DFT results

ScInN2 (space group Pmc21) by r2SCAN, from the elastic constants -> polycrystalline longitudinal sound velocity 6.28 km s⁻¹, polycrystalline transverse sound velocity 3.03 km s⁻¹, Debye temperature θD calculated from elastic constants 410 K